Formula; Space group; Theory; Result
NaHSe; P2_1/m; PBEsol; cell volume (Z = 2) 112.7 Å³
SrNi2Ge2; Fmmm; r²SCAN+rVV10; "cell volume 351.0 Å³; number of formula units Z 4; volume per atom 17.55 Å³"
WVS4; R3m; PBE+D3(BJ); volume of the conventional unit cell (hexagonal axes, Z = 3) 301.9 Å³
YSn2S3Cl; R3m; r²SCAN+rVV10; "unit cell volume (hexagonal axes, Z = 3) 559.9 Å³; volume per atom 26.66 Å³"